Simulation summary

At the DFT (LDA) level, rock salt zirconium carbide (Fm$\bar{3}$m) shows a density ρ of 6.86 g/cc, an energy relative to the most stable decomposition products of -60 meV/atom and an electronic density of states at the Fermi level N(E$_F$) of 0.15 per eV per atom. In experiments on it, the density is 6.44 g/cm³.

According to r2SCAN+rVV10, amorphous Si89Ge11 oxide (remark: a learned potential made the glass) has a density ρ of 2.39 g/cc.

According to r2SCAN+rVV10, Cu$_2$HgSnSe$_3$S (Cm) has a density ρ of 6.34 g/cc, an energy relative to the most stable decomposition products of 17 meV/atom, a cohesion energy of 3.29 eV/atom and an electronic density of states at the Fermi level N(E$_F$) of 0.01 per eV per atom.

At the r2SCAN+U level, Fe3GaO4F4 (P21/m) shows a density ρ of 4.84 g/cc and an energy relative to the most stable decomposition products of 20 meV/atom.

According to DFT-r2SCAN, Pt$_2$NiGe (I4/mcm) has a density ρ of 15.5 g/cc.

According to DFT-r2SCAN, TiWN3 (P2/m) has a density ρ of 8.92 g/cc, a cohesion energy of 6.41 eV/atom and an electronic density of states at the Fermi level N(E$_F$) of 0.07 per eV per atom.

According to DFT-r2SCAN, zinc blende gallium arsenide has a density ρ of 5.27 g/cc, an energy relative to the most stable decomposition products of -450 meV/atom and a cohesion energy of 3.30 eV/atom. When it is measured, the density is 5.32 g/cm³ (zincblende, 300 K) and the cohesive energy is 3.35 eV per atom (Born-Haber cycle).

At the DFT-r2SCAN level, TcTe$_2$O$_6$ (I4cm) shows a density ρ of 5.55 g/cc and a cohesion energy of 4.32 eV/atom.

According to r2SCAN+rVV10, melt-quenched amorphous Al$_2$O$_3$–CaO (46 mol% Al$_2$O$_3$, 54 mol% CaO) (remark: a learned potential made the glass) has a density ρ of 2.968 g/cc, an elastic modulus of 94.271 GPa, an avg. CN of cations of 4.904, an average bond length of 2.057 Å and a per-atom formation energy of -3.277 eV/atom.

At the r2SCAN+rVV10 level, amorphous Hf57Ti43 oxide (remark: a learned potential made the glass) shows a density ρ of 7.205 g/cc, an elastic modulus of 129.932 GPa, an avg. CN of cations of 6.080, an average bond length of 2.042 Å and a per-atom formation energy of -3.538 eV/atom.

At the DFT-r2SCAN level, HfZrAu$_8$ (P4/m) shows a density ρ of 17.10 g/cc, an average nearest-neighbor distance ⟨d$_{NN}$⟩ of 2.878 Å, a unit cell dimension a of 6.611 Å, a c of 4.100 Å and a mean bond length between the Hf site and its 12 nearest neighbours of 2.915 Å.

According to r2SCAN+rVV10, melt-quenched amorphous In$_2$O$_3$–ZnO–Al$_2$O$_3$ (71.2 mol% In$_2$O$_3$, 19.8 mol% ZnO, 9 mol% Al$_2$O$_3$) (remark: a learned potential made the glass) has a density ρ of 6.51 g/cc.

At the DFT-r2SCAN level, Mg3Fe12Ni8B6 (Fm-3m) shows a density ρ of 6.90 g/cc, an energy relative to the most stable decomposition products of 80 meV/atom, a cohesion energy of 4.83 eV/atom and an electronic density of states at the Fermi level N(E$_F$) of 0.66 per eV per atom.

According to DFT-r2SCAN, CdHgBe$_5$S$_7$ (R3m) has a density ρ of 4.014 g/cc, an average nearest-neighbor distance ⟨d$_{NN}$⟩ of 2.147 Å, a unit cell dimension a of 3.604 Å, a c of 64.25 Å and a mean bond length between the Be site and its 4 nearest neighbours of 2.159 Å.

According to DFT-r2SCAN, Nd$_3$Co$_{13}$B$_2$ (P6/mmm) has a density ρ of 8.48 g/cc.

According to DFT-r2SCAN, LuFe$_4$Ge$_2$ (Pnnm) has a density ρ of 8.82 g/cc, an energy relative to the most stable decomposition products of 28 meV/atom, a cohesion energy of 4.67 eV/atom and an electronic density of states at the Fermi level N(E$_F$) of 0.45 per eV per atom.